First-principles data

compound  symmetry  theory  remark  net moment [μB per formula unit]
TiNbO₄  I-4m2  PBEsol  -  0.65
Mn₄FePtNi₄  P4mm  r²SCAN  another spin order may be lower  21.96